Simulation summary

* Nb₃MoW (space group Cmcm): PET-OMAD-S (machine-learned potential) volume of the conventional unit cell (Z = 4) 333.1 Å³
* SrCaAu₂P₂ (space group Imm2): HSE06 hybrid DFT conventional cell volume 528.6 Å³, number of formula units Z 4
* ZnScGaSeS₂Te (space group P1): DFT (PBEsol) volume of the unit cell (Z = 1) 176.1 Å³
* Li₆PBi (space group P6̄m2): DFT (PBE) conventional cell volume (Z = 1) 144.1 Å³
* Ni₂SiAs (space group Pmn2₁): DFT-LDA unit cell volume 99.51 Å³, number of atoms in the cell 8, volume per atom 12.44 Å³
* Sn₇GeO₁₆ (space group Immm): r2SCAN meta-GGA volume of the conventional unit cell 563.0 Å³, number of atoms in the cell 48
* Ca2ZnN2 (space group I4/mmm): DFT-LDA cell volume 151.0 Å³, number of formula units Z 2
* Zr5C3N2 (space group R-3m): r2SCAN meta-GGA unit cell volume (hexagonal axes) 380.7 Å³, number of atoms in the cell 30, volume per atom 12.69 Å³
* Ga₆AlAs₇ (space group R3m): DFT (PBEsol) cell volume V (hexagonal axes) 953.0 Å³, number of formula units Z 3, volume per atom 22.69 Å³
* GdFe₃Si₂ (space group P6₃/mmc): r2SCAN meta-GGA conventional cell volume 181.8 Å³, number of atoms in the cell 12
* CaMgTl₂Cl₆ (space group R3̄): r2SCAN meta-GGA cell volume V (hexagonal axes, Z = 3) 810.7 Å³
* cubic perovskite ScRh₃B: DFT (PBEsol) cell volume 67.52 Å³, number of formula units Z 1, volume per atom 13.50 Å³